With r2SCAN+U, we obtain for the neutral V_O defect in MoO3Y (space group No. 62) (lattice site 8d, (x, y, z) = (0.19, 0.57, 0.68), μ_O at the O-rich limit) a change of net moment of 0.0 μB.
Calculations on the neutral V_Ni defect in thortveitite-type nickel diarsenate (Ni-rich regime) with r2SCAN+U (remark: Another defect let the crystal relax to a form that is 3 meV per atom lower, so the crystal is unstable at 0 K) yield a change of net moment of 0.0 μB.
With DFT (r2SCAN), we obtain for the neutral V_Cd defect in ilmenite-type cadmium metagermanate (Cd-rich regime) a change of net moment of 0.0 μB.
Calculations on a neutral Ca vacancy in CaF2 (space group Fm-3m) (Ca-rich) with DFT (r2SCAN) yield a change of net moment of 0.0 μB.
Calculations on a neutral V vacancy in MgVO3 (space group Cmcm) (V-rich) with r2SCAN+U yield a change of net moment of 5 μB.
With r2SCAN+rVV10, we obtain for the neutral V_Ti defect in TiS3 (titanium trisulphide) (space group No. 11) (Ti-rich regime) (remark: ends as S on Ti's site beside a vacancy of S) a change of net moment of 0.0 μB.